{"formula": "YNbO4", "sg": "P2/c", "case": "-2.4% uniaxial strain along [100]", "xc": "HISS", "lowest ω_opt(Γ) (< 0 if imaginary) [cm^-1]": 137.0}
{"formula": "Mn2HPO3F2", "sg": "Pnma", "xc": "r2SCAN+SOC", "magnetic anisotropy energy density [MJ/m³]": 0.14, "magnetocrystalline anisotropy (MCA) [meV per magnetic atom]": 0.046}
{"formula": "BaNa2SiS4", "sg": "I-42m", "xc": "r2SCAN+rVV10", "average electron effective mass [m0]": 0.49}
{"formula": "CaRh2Zn3", "sg": "P6/mmm", "xc": "r²SCAN", "lightness (L*)": 78, "a* value": 2, "b* coordinate in CIELAB colour space": 9, "CIELAB chroma": 9}
{"formula": "GaAu2Ag6", "sg": "C2/m", "xc": "r²SCAN", "400–700 nm absorption cross section per volume of a sphere in water in the small-particle limit [μm²/μm³]": 27, "700–1350 nm absorption cross section per volume of a sphere in water in the small-particle limit [μm²/μm³]": 2.2}
{"formula": "BiRbSe2", "sg": "R-3m", "xc": "r2SCAN+rVV10", "m_e* (∥ ab) [m0]": 0.15, "conduction-band effective mass along c [m0]": 1.4}
{"formula": "silicon-I", "case": "nitrogen interstitial complexed with the oxygen interstitial", "xc": "HSE06", "pair binding energy (Fermi level at the valence band maximum, positive if bound) [eV]": 1.93, "pair binding energy (Fermi level in the middle of the gap, positive if bound) [eV]": 1.85, "pair binding energy (Fermi level at the conduction band minimum, positive if bound) [eV]": 1.17, "pair binding energy (neutral defects, positive if bound) [eV]": 1.32}
{"formula": "Cd2SeS", "sg": "P-4m2", "case": "Fe on Cd's site", "xc": "r2SCAN+rVV10 with HSE06 band edges", "full width at half maximum of the emission band at 300 K for hole capture at charge 0 [eV]": 0.27}
{"formula": "Co2ZnSe4", "sg": "Fd-3m", "case": "conduction electrons", "xc": "r2SCAN+SOC", "remark": "The undoped crystal's own electrons and holes change the coefficient by 10 μV/K or more up to 10¹⁸ per cm³ at 300 K, up to 10¹⁹ at 600 K and up to 10²⁰ at 900 K, and the second set's often at heavier doping and lower temperature too. Those values hang on the gap, and on giving electrons and holes the same relaxation time. r2SCAN usually makes a gap too narrow. HSE06 gives these bands a gap of 0.91 eV", "Seebeck coefficient at 900 K and a carrier concentration of 1e+18 cm⁻³ [μV/K]": -126, "Seebeck coefficient at 900 K and a carrier concentration of 1e+19 cm⁻³ [μV/K]": -147, "Seebeck coefficient at 900 K and a carrier concentration of 1e+20 cm⁻³ [μV/K]": -266, "Seebeck coefficient at 900 K and a carrier concentration of 1e+21 cm⁻³ [μV/K]": -193}
{"formula": "GdCsSiS4", "sg": "P212121", "case": "T/K = 600", "xc": "r2SCAN+rVV10", "cutoff frequency for 50% of the phonon heat transport [cm^-1]": 36, "cutoff frequency for 90% of the phonon heat transport [cm^-1]": 138}
{"formula": "AgAlSnS4", "sg": "Imma", "xc": "r2SCAN+SOC", "remark": "The undoped crystal's own electrons and holes change the coefficient by 10 μV/K or more up to 10¹⁹ per cm³ at 900 K, and the second set's often at heavier doping and lower temperature too. Those values hang on the gap, and on giving electrons and holes the same relaxation time. r2SCAN usually makes a gap too narrow. HSE06 gives these bands a gap of 1.41 eV", "undoped a-axis Seebeck coefficient at 600 K [μV/K]": -365, "undoped a-axis Seebeck coefficient at 900 K [μV/K]": -250, "undoped b-axis Seebeck coefficient at 600 K [μV/K]": -399, "undoped b-axis Seebeck coefficient at 900 K [μV/K]": -267, "intrinsic S_cc(600 K) [μV/K]": -327, "intrinsic S_cc(900 K) [μV/K]": -237}
{"formula": "InTe", "sg": "Fm-3m", "case": "(311) surface", "xc": "r2SCAN+rVV10", "work function φ [eV]": 4.48}
{"formula": "FeV12Ge3", "sg": "Pmmm", "xc": "r²SCAN", "shear modulus [GPa]": 87}
{"formula": "PuAc2H8", "sg": "Immm", "xc": "r²SCAN", "net magnetization [μB/atom]": 0.00}
{"formula": "Ir3Pt4Cu", "sg": "P4/mmm", "xc": "HSE03", "calculated energy gap [eV]": 0.00}
{"formula": "CsK2HoP2O8", "sg": "P-3m1", "case": "nitrogen substitutional on oxygen, Wyckoff site 6i, x = 0.18, y = 0.82, z = 0.66", "xc": "r2SCAN with HSE06 band edges", "emission linewidth at 300 K for electron capture by the 0 charge state [eV]": 0.78}